DFT results

Calculations on PdCu6Zn2 (space group Immm) with DFT (r2SCAN) yield a reflectance (450 nm) of 62 %, a reflectance (550 nm) of 69 %, a reflectance (633 nm) of 75 % and a reflectance (650 nm) of 76 %.